{"formula": "monoclinic Y4Ga2O9", "sg": "P2_1/c", "case": "interstitial O (O_{i}), under the most favorable growth conditions for the defect", "xc": "r2SCAN with HSE06 band edges", "formation energy with Fermi level at valence band top (charge 0) [eV]": 1.43, "formation energy with Fermi level at valence band top (charge -1) [eV]": 4.37, "formation energy with Fermi level at valence band top (charge -2) [eV]": 6.29}
{"formula": "tetragonal BaSr3Ti4O12", "sg": "P4/mmm", "case": "vacant O site (Va_{O}), Wyckoff site 2h, x = 0.5, y = 0.5, z = 0.25, growth conditions giving the lowest defect formation energy", "xc": "r2SCAN with HSE06 band edges", "remark": "further charges may be stable; By its imaginary polar vibration the perfect crystal would distort at 0 K, and these numbers are for the undistorted form", "formation energy with Fermi level at valence band top (charge +2) [eV]": -6.59, "formation energy with Fermi level at valence band top (charge +1) [eV]": -3.31, "formation energy with Fermi level at valence band top (charge 0) [eV]": -0.02}
{"formula": "BaAs2", "sg": "Pc", "case": "C on As's site, site 2a at 0.11 0.49 0.24, in the growth that favours it most", "xc": "r2SCAN+rVV10 with HSE06 band edges", "formation energy with Fermi level at valence band top (charge -1) [eV]": 3.32}
{"formula": "trigonal SrMg2S3", "sg": "P-3m1", "case": "Sr antisite on the Mg site (Sr_{Mg}), under the most favorable growth conditions for the defect", "xc": "r2SCAN with HSE06 band edges", "formation energy with Fermi level at valence band top (charge +1) [eV]": 0.28, "formation energy with Fermi level at valence band top (charge 0) [eV]": 0.45}
{"formula": "alpha-As2Te3", "sg": "C2/m", "case": "substitutional I impurity at the Te site (I_{Te}), Wyckoff position 4i (0.28, 0, 0.34), at the chemical potential limit that most favours the defect", "xc": "r2SCAN+rVV10 with HSE06 band edges", "remark": "further charges may be stable", "formation energy with Fermi level at valence band top (charge +1) [eV]": 0.91, "formation energy with Fermi level at valence band top (charge 0) [eV]": 1.40, "formation energy with Fermi level at valence band top (charge -1) [eV]": 1.77}
{"formula": "Mg2HgZnS4", "sg": "I-42m", "case": "F on S's site, in the growth that favours it most", "xc": "r2SCAN with HSE06 band edges", "formation energy with Fermi level at valence band top (charge +1) [eV]": -0.35, "formation energy with Fermi level at valence band top (charge -1) [eV]": 3.89}
{"formula": "K5Y2Si4O13F", "sg": "P21/m", "case": "S on F's site, in the growth that favours it most", "xc": "r2SCAN with HSE06 band edges", "formation energy with Fermi level at valence band top (charge 0) [eV]": 2.02, "formation energy with Fermi level at valence band top (charge -1) [eV]": 4.12}
{"formula": "chalcopyrite BeSiN2", "case": "substitutional Al impurity at the Si site (Al_{Si}), under the most favorable growth conditions for the defect", "xc": "r2SCAN with HSE06 band edges", "remark": "further charges may be stable", "formation energy with Fermi level at valence band top (charge +1) [eV]": 2.75, "formation energy with Fermi level at valence band top (charge 0) [eV]": 2.73, "formation energy with Fermi level at valence band top (charge -1) [eV]": 3.67}
{"formula": "orthorhombic ordered Mg0.75Hg0.25S", "sg": "Pmn2_1", "case": "vacant S site (Va_{S}), 4b lattice site, (x, y, z) = (0.24, 0.34, 0.13), growth limit where this defect forms most easily", "xc": "r2SCAN with HSE06 band edges", "remark": "further charges may be stable", "formation energy with Fermi level at valence band top (charge +2) [eV]": -0.87, "formation energy with Fermi level at valence band top (charge +1) [eV]": 1.18, "formation energy with Fermi level at valence band top (charge 0) [eV]": 2.35}
{"formula": "cubic Ca4Al6O13", "sg": "I-43m", "case": "substitutional Cl impurity at the O site (Cl_{O}), under growth conditions most conducive to the defect, on the 2a site at (0, 0, 0)", "xc": "r2SCAN with HSE06 band edges", "formation energy with Fermi level at valence band top (charge +1) [eV]": -3.20, "formation energy with Fermi level at valence band top (charge 0) [eV]": 2.02, "formation energy with Fermi level at valence band top (charge -1) [eV]": 7.32}
{"formula": "rhombohedral HfS2", "sg": "R-3m", "case": "substitutional Cl impurity at the S site (Cl_{S}), 6c site (0, 0, 0.21), most favorable growth conditions for this defect", "xc": "r2SCAN+rVV10 with HSE06 band edges", "formation energy with Fermi level at valence band top (charge +1) [eV]": -1.40, "formation energy with Fermi level at valence band top (charge 0) [eV]": 0.40}
{"formula": "rhombohedral KDyS2", "sg": "R-3m", "case": "substitutional Cl impurity at the S site (Cl_{S}), under the most favorable growth conditions for the defect", "xc": "r2SCAN+rVV10 with HSE06 band edges", "formation energy with Fermi level at valence band top (charge +1) [eV]": -1.99, "formation energy with Fermi level at valence band top (charge 0) [eV]": 1.17}
{"formula": "beta-Ge3N4", "case": "substitutional S impurity at the N site (S_{N}), 6h site at (0.33, 0.3, 0.25), in equilibrium with the host's decomposition products", "xc": "r2SCAN with HSE06 band edges", "remark": "further charges may be stable", "formation energy with Fermi level at valence band top (charge 0) [eV]": 3.58, "formation energy with Fermi level at valence band top (charge -1) [eV]": 8.08}
{"formula": "As2SeS2", "sg": "P21/c", "case": "As vacancy, site 4e at 0.29 0.67 0.98, in the growth that favours it most", "xc": "r2SCAN+rVV10 with HSE06 band edges", "formation energy with Fermi level at valence band top (charge -3) [eV]": 5.32}
{"formula": "InAsSe3", "sg": "C2/m", "case": "N on Se's site, site 4i at 0.43 0 0.81, in the growth that favours it most", "xc": "r2SCAN+rVV10 with HSE06 band edges", "remark": "further charges may be stable", "formation energy with Fermi level at valence band top (charge +3) [eV]": 2.83, "formation energy with Fermi level at valence band top (charge +2) [eV]": 2.45, "formation energy with Fermi level at valence band top (charge +1) [eV]": 2.61, "formation energy with Fermi level at valence band top (charge 0) [eV]": 2.73, "formation energy with Fermi level at valence band top (charge -1) [eV]": 3.05}
{"formula": "rhombohedral RbYO2", "sg": "R-3m", "case": "H interstitial (H_{i}), under the most favorable growth conditions for the defect", "xc": "r2SCAN with HSE06 band edges", "formation energy with Fermi level at valence band top (charge +1) [eV]": -1.49, "formation energy with Fermi level at valence band top (charge -1) [eV]": 5.78}